Simulation summary

compound	space group	case	functional	result
SnAuPdNi	F-43m	-	r2SCAN	unscreened plasma energy of free electrons 7.19 eV; lowest plasmon 12.35 eV; plasmonic quality −ε1/ε2 at 633 nm 0.08; sunlight absorbed by an opaque piece 36 %; daylight through a 10 nm film 33 %; mean interband ε2 from 800 to 2500 nm 6.9
BaGeF6	R-3m	F self-interstitial, defect formation energy minimized over growth conditions	r2SCAN with HSE06 band edges	formation energy with Fermi level in mid gap 1.45 eV